First-principles data

ZrGeSi2O8 [Imm2] by DFT-PBE -> unit cell volume (24 atoms) 237.0 Å³, volume per atom 9.873 Å³
FeNiB2 [Amm2] by DFT-PBE -> volume of the conventional unit cell (Z = 2) 64.13 Å³, volume per atom 8.016 Å³
Y2ZnP2Br2 [R3m] by DFT (LDA) -> unit cell volume (hexagonal axes) 1077 Å³, number of atoms in the cell 42
TaZr2Si3C6 [P3m1] by DFT-r2SCAN -> unit cell volume 155.1 Å³, number of atoms in the cell 12, volume per atom 12.93 Å³
RhCo2Ni2Al5 [P4/mmm] by DFT-r2SCAN -> unit-cell volume (10 atoms) 119.3 Å³
TaSn [P213] by DFT-HSE06 -> volume of the conventional unit cell 157.7 Å³, number of atoms in the cell 8
Cu3Nb2O8 [P-1] by DFT-r2SCAN -> unit cell volume 149.8 Å³, number of formula units Z 1, volume per atom 11.52 Å³
TiVO3 [R-3] by DFT-r2SCAN -> unit cell volume (hexagonal axes, 30 atoms) 308.4 Å³
Ce2Al2GeSi [Imm2] by DFT-PBE -> volume of the conventional unit cell 263.0 Å³, number of atoms in the cell 12
Zr3Co2In3 [P-62m] by DFT-HSE06 -> conventional cell volume (8 atoms) 149.1 Å³
Ag2InTeSe4 [I-4m2] by DFT-r2SCAN -> unit cell volume (16 atoms) 372.0 Å³
NaCaIn3P4 [P-43m] by MACE-MPA-0+D3(BJ) (machine-learned potential) -> unit cell volume 235.4 Å³, number of formula units Z 1
LiYbPd2Sn4 [Amm2] by DFT-r2SCAN -> conventional cell volume 349.4 Å³, number of atoms in the cell 16
L10 PtCo [P4/mmm] by DFT (LDA) (remark: not the ground state) -> volume of the conventional unit cell (Z = 1) 24.90 Å³
Sr3V2AlO9 [Cm] by PBE+U -> cell volume V 349.5 Å³, number of atoms in the cell 30
Mo2Ge3 [I4/mmm] by DFT-HSE06 -> unit cell volume (Z = 2) 148.9 Å³
Cs3NaLa2Ru2O12 [P-4m2] by SevenNet-l3i5 (machine-learned potential) -> unit cell volume (20 atoms) 334.8 Å³
Cu5AgP2 [P4/nmm] by r²SCAN+rVV10 -> conventional cell volume (Z = 2) 217.0 Å³
CaZn2GeSi [I-4m2] by GAM -> cell volume 188.7 Å³, number of atoms in the cell 10
BaScAuTe3 [Cmcm] by DFT-r2SCAN -> unit cell volume (24 atoms) 737.1 Å³, volume per atom 30.71 Å³
NaCaLaBr6 [P3] by HISS -> cell volume V 253.2 Å³, number of formula units Z 1
RbKNa2MgZn3P4 [Cm] by DFT-r2SCAN -> unit cell volume 543.1 Å³, number of atoms in the cell 24
Ag2PdSn [P3m1] by PET-OMat-S (machine-learned potential) -> volume of the conventional unit cell (4 atoms) 76.88 Å³
Hg2ZnS3 [Cmc21] by PET-OMat-S (machine-learned potential) -> volume of the unit cell (24 atoms) 587.4 Å³
La2NiRuO6 [R-3] by r²SCAN+U -> unit cell volume (hexagonal axes) 366.6 Å³, number of formula units Z 3
BaVO2(SeO3)F [Pbca] by DFT-r2SCAN -> cell volume (Z = 8) 1117 Å³
Rb2YNp3O12 [P-1] by r²SCAN+U -> conventional cell volume 343.3 Å³, number of formula units Z 1
MgHgZnTe3 [P3m1] by DFT-PBEsol -> unit cell volume 191.5 Å³, number of formula units Z 1, volume per atom 31.92 Å³
TiNbSi4 [F222] by BEEF-vdW -> volume of the unit cell (Z = 4) 344.4 Å³
La3CrAs5 [P63/mcm] by r²SCAN+rVV10 -> volume of the unit cell 410.9 Å³, number of atoms in the cell 18
Y6Cu4AgAu [I4/mmm] by vdW-DF2 -> unit-cell volume 561.1 Å³, number of formula units Z 2
Sc9Al3SO2 [P-3m1] by SevenNet-l3i5 (machine-learned potential) -> cell volume (15 atoms) 281.5 Å³, volume per atom 18.76 Å³